With r2SCAN+rVV10, we obtain for LuCuCd2Se4 in R3m, No. 160 a net magnetization of 0.00 μB/atom.
Calculations on YAuO2 in P63/mmc, No. 194 with r2SCAN+rVV10 yield a net magnetization of 0.00 μB/atom.
Calculations on Na3BO3 in Pnma, No. 62 with DFT (r2SCAN) yield a net magnetization of 0.00 μB/atom.
With r2SCAN+rVV10, we obtain for Na2BaMgP in P4/nmm a net magnetization of 0.00 μB/atom.
Calculations on Pb2CdF6 in Immm, No. 71 with DFT (r2SCAN) yield a net magnetization of 0.00 μB/atom.
With r2SCAN+rVV10, we obtain for LiSbP2Se6 in P21/c, No. 14 a net magnetization of 0.00 μB/atom.
With DFT (r2SCAN), we obtain for Nd14Ti15O39S12 in C2 (remark: 4f moments left out) a net magnetization of 0.00 μB/atom.
With DFT (r2SCAN), we obtain for Ni3O2(OH)4 in C2/m, No. 12 a net magnetization of 0.00 μB/atom.
With DFT (r2SCAN), we obtain for CaGdReO6 in C222, No. 21 a net magnetization of 0.00 μB/atom.
Calculations on ZnCl2 in Pna21 with rev-vdW-DF2 yield a net magnetization of 0.00 μB/atom.
Calculations on AgSn2P2 in R-3m, No. 166 with rev-vdW-DF2 yield a net magnetization of 0.00 μB/atom.
Calculations on Ru2TiSb in I4/mmm, No. 139 with r2SCAN+rVV10 yield a net magnetization of 0.24 μB/atom.
With r2SCAN+U, we obtain for TlCrCl3 in C2/c, No. 15 a net magnetization of 0.80 μB/atom.
Calculations on K3CuAu2Bi2 in C2/m, No. 12 with r2SCAN+rVV10 yield a net magnetization of 0.00 μB/atom.
Calculations on HfAu in P4/nmm, No. 129 with DFT (r2SCAN) yield a net magnetization of 0.00 μB/atom.
With DFT (r2SCAN), we obtain for LiZr2GaAl4 in P4/mmm, No. 123 a net magnetization of 0.00 μB/atom.
With DFT (r2SCAN), we obtain for GdSc4N5 in C2/m, No. 12 a net magnetization of 0.70 μB/atom.
With DFT (r2SCAN), we obtain for GdPaPt2 in P21/m, No. 11 (remark: the magnetic order is undecided) a net magnetization of 1.87 μB/atom.
Calculations on Ca2VReO6 in P21/c, No. 14 with DFT (r2SCAN) (remark: the magnetic order is undecided) yield a net magnetization of 0.00 μB/atom.
With DFT (r2SCAN), we obtain for NaMnTe2 in Fd-3m, No. 227 a net magnetization of 1.00 μB/atom.
With DFT (r2SCAN), we obtain for RbKCl2 in Fm-3m a net magnetization of 0.00 μB/atom.
Calculations on SrPd2Ag3 in Amm2, No. 38 with DFT (r2SCAN) yield a net magnetization of 0.00 μB/atom.
Calculations on CsHTe·H2O in P1 with DFT (r2SCAN) yield a net magnetization of 0.00 μB/atom.
Calculations on V13Ga3 in Fm-3, No. 202 with DFT-PBE yield a net magnetization of 0.00 μB/atom.
Calculations on LaPdBi2 in P4/nmm with DFT (r2SCAN) yield a net magnetization of 0.00 μB/atom.
Calculations on Li2Si5O11 in P21/c, No. 14 with r2SCAN+rVV10 yield a net magnetization of 0.00 μB/atom.
With r2SCAN+rVV10, we obtain for AlZrTe in P4/nmm, No. 129 a net magnetization of 0.00 μB/atom.
With DFT-PBEsol, we obtain for HgIn3 in Pm-3m, No. 221 a net magnetization of 0.00 μB/atom.
Calculations on SnF3 in I4/mmm with DFT (r2SCAN) yield a net magnetization of 0.00 μB/atom.
With DFT (r2SCAN), we obtain for BaSrO2 in P63/mmc, No. 194 a net magnetization of 0.00 μB/atom.
With DFT-PBE, we obtain for Ag2SrO2 in I41/amd a net magnetization of 0.00 μB/atom.
With DFT-PBE, we obtain for Re2SbO6 in C2/c, No. 15 a net magnetization of 0.00 μB/atom.